Simulation summary

Q: What does MS-B86bl give for PtZr3Hf3Sb2 in P-62m, No. 189 (+1% equibiaxial strain in (0001))?
A: The volume is 21.6 Å³/atom.

Q: What does r2SCAN + spin-orbit coupling give for Ac2MgFeO6 in C2/m?
A: The net spin magnetization is 0.37 T.

Q: What does HSE06 give for ZnLiPdCa in R3m, No. 160?
A: The volume is 21.0 Å³/atom.

Task: estimate the PBE0 result for MgCa2O3 in P-3m1, No. 164.
Answer: calculated band gap 6.47 eV

Task: estimate the r2SCAN with HSE06 band edges result for a Bi vacancy in Ta2Bi2SrO9 in Aea2, No. 41 (remark: By its imaginary polar vibration the perfect crystal would distort at 0 K, and these numbers are for the undistorted form).
Answer: zero-phonon line (ZPL) for hole capture at q = 0 1.93 eV and classical hole capture barrier (q = 0) 0.11 eV

Task: estimate the r²SCAN result for Rb3TiF7 in P4/mbm.
Answer: average Bader volume of Rb 25.6 Å³, average Bader volume of Ti 6.4 Å³ and average Bader volume of F 15.8 Å³

Q: What does r2SCAN+rVV10 give for ordered HfSSe0.5Te0.5 in Pm, No. 6?
A: The calculated band gap is 0.25 eV.

Task: estimate the r²SCAN result for Ru4MoTi5 in P4/mmm, No. 123 ([001], [110] shear strain component = +1.5%).
Answer: electronic DOS in a window of about ±0.2 eV centered on the Fermi energy 0.494 states/eV per atom, E_strain 0.716 meV per atom and shear stress 1.106 GPa

Q: What does r²SCAN give for Au substituting for Cu (next to 6 Al and 6 Cu) in AgCu4Al3 in P3m1 (25% Au)?
A: The electronic DOS in a window of about ±0.4 eV centered on the Fermi energy is 0.272 states/eV per atom.

Task: estimate the r2SCAN with HSE06 band edges result for a Zr atom occupying a La lattice site in LaSeF in P63/mmc, No. 194 (remark: further charges may be stable).
Answer: E(+1/0) - E_VBM 2.26 eV and E_CBM - E(+1/0) 0.37 eV

Task: estimate the HSE06 result for Fe2MgBa2B2P4O18 in P-1, No. 2.
Answer: maximum absolute local magnetic moment on Fe (atomic-sphere integration) 3.39 Bohr magnetons

Q: What does r2SCAN+rVV10 give for Cd(0001) on TiO2(110) (rutile structure)?
A: The interface spacing is 2.28 Å.

Q: What does r²SCAN give for Be2MgS3 in Cc, No. 9?
A: The frequency of the strongest IR mode is 493 cm⁻¹, the highest infrared intensity among the vibrational modes is 714 km/mol, the summed IR intensity ΣI_IR is 3364 km/mol and the highest polar longitudinal optical phonon frequency is 621 cm⁻¹.

Q: What does HSE06 give for SrRa2F6 in Immm, No. 71?
A: The calculated smallest direct gap is 8.01 eV, the calculated Eg^SOC is 7.80 eV and the calculated direct band gap with SOC is 7.85 eV.

Q: What does r²SCAN give for MoLa2Te3O12 in Pnma, No. 62?
A: The dimensionless Fröhlich coupling strength for electrons is 7.47 and the mean LO phonon frequency ωLO is 46 meV.

Task: estimate the r²SCAN result for IrRbCsF6 in P312, No. 149.
Answer: Rb NQCC (absolute value) 20.6 MHz, max. NQR freq. (Rb) 10.3 MHz, electric field gradient Vzz at F 16.6 ×10²¹ V/m² and EFG asymmetry (F) 0.22